Computed values

| Formula | Symmetry | Theory | L* (CIELAB colour) | a* coordinate in CIELAB color space | CIE b* | CIELAB chroma |
|---|---|---|---|---|---|---|
| LaSiP | #63 | r²SCAN | 65 | -1 | -6 | 6 |
| MgHfIr2 | P4/mmm | r²SCAN | 80 | 0.00 | 11 | 11 |
| NiRhSi | #129 | r²SCAN | 74 | 0.00 | 2 | 2 |
| Ca2TaPt4Ga3 | #115 | r²SCAN | 80 | -1 | 8 | 8 |
| La3Mg2Pd3 | #193 | r²SCAN | 80 | -7 | 14 | 16 |
| Y5ScRu6 | #71 | r²SCAN | 71 | -1 | 8 | 8 |
| MgNiGe | #62 | r²SCAN | 77 | 3 | 10 | 11 |
| Zr3Hg | #223 | r²SCAN | 84 | 3 | 2 | 4 |